Simulation summary

crystal, symmetry, case, theory, remark, result
BeNaP, P6₃/mmc, -, HSE06+D3, -, ΔH_f -0.56 eV/atom
Al₀.₅₉Li₀.₃₄Si₀.₀₇O₁.₂ glass, -, -, r2SCAN+rVV10, a learned potential made the glass, harmonic specific heat at 100 K 0.289 J/(g K); harmonic specific heat at 150 K 0.491 J/(g K); harmonic specific heat at 200 K 0.664 J/(g K); harmonic specific heat at 250 K 0.805 J/(g K); harmonic specific heat at 300 K 0.915 J/(g K); harmonic specific heat at 400 K 1.07 J/(g K)
Sr4InGe, C2/c, -, r²SCAN, -, ΔH_f -0.48 eV/atom
(112) Ni₂HfSi₂ surface, I4/mmm, spin polarisation off, GGA-PBEsol, -, workfunction 4.71 eV